Computed values

Crystal; Space group; Theory; Result
AgVP2Se6; P1; r²SCAN+rVV10; mean spins with what they induce (V) 2 μB
C12H12F6N4Si; P-1; r²SCAN+rVV10; "nearest neighbours (N–H) 1.03 Å; nearest neighbours (C–H) 1.07 Å; nearest neighbours (C–N) 1.32 Å; nearest neighbours (C–C) 1.36 Å; nearest neighbours (H–F) 1.67 Å; nearest neighbours (Si–F) 1.69 Å"